DFT results

At the PET-OMAD-S (machine-learned potential) level, monoclinic Sb3AlPAs3 (Pm, No. 6) shows a cell volume V of 184.3 Å³, a number of formula units Z of 1 and a volume per atom of 23.03 Å³. According to PBE, Cd5S2Se2Te (I-4m2) has a unit-cell volume (20 atoms) of 588.7 Å³. According to PET-OMAD-S (machine-learned potential), monoclinic Mg2SnS3O (Cm, No. 8) has a volume of the unit cell of 296.4 Å³, a number of formula units Z of 2 and a volume per atom of 21.17 Å³. According to r2SCAN, rhombohedral KYTh3As5 (R3m, No. 160) has a volume of the unit cell (hexagonal axes) of 861.9 Å³, a number of atoms in the cell of 30 and a volume per atom of 28.73 Å³.